Calculated properties

1. aurous chloride in #141, missing gold atom (VAu): r2SCAN+rVV10 with HSE06 band edges (remark: further charges may be stable) transition level above valence band (0/-1) 0.27 eV, transition level below conduction band (0/-1) 1.88 eV
2. Cu2BeBrCl3 in #8: BEEF-vdW formation energy -0.89 eV per atom
3. NpAm2N4 in Pbam: DFT-r2SCAN volume 14.8 Å³ per atom
4. wolfram in #191: DFT-PBEsol (remark: without LO-TO splitting) highest zone-center phonon 175 cm⁻¹
5. Gd0.5Lu0.5TaO4 in #13, randomly mixed alloy: DFT-HSE06 calculated band gap 5.71 eV
6. yttrium zirconium oxide (YZrO3) in #5: DFT-r2SCAN electron density of states mass 3.2 m_e, effective density of conduction states at 300 K 1.5e+20 per cm³, distance to the next conduction band 0.17 eV, hole mass 12 m_e, hole density of states mass 9.5 m_e, effective density of valence states at 300 K 7.4e+20 per cm³
7. sodium vanadium bromide (Na3VBr6) in #5: r2SCAN + SOC spin magnetisation 0.08 T
8. titanium manganese hydride (TiMnH) in #146: DFT-r2SCAN density 5.22 g/cm³, cohesive energy 3.63 eV/atom, states at Fermi level 0.28 per eV per atom
9. niobium(IV) diphosphate in #4: DFT-r2SCAN field gradient Vzz (Nb) 9.97 ×10²¹ V/m², field gradient's asymmetry (Nb) 0.26, quadrupole coupling size (Nb) 77.1 MHz, highest NQR line (Nb) 12.8 MHz
10. BeBrCl in #46: r2SCAN+rVV10 distance to the next valence band 0.20 eV
11. Sc2PtZn3 intermetallic in #69: DFT-r2SCAN width of hyperbolic range 0.00 eV, mean interband ε2 from 800 to 2500 nm 39
12. Cu2Bi4LaSr3O12 in #1: r2SCAN+rVV10 formation energy -1.98 eV per atom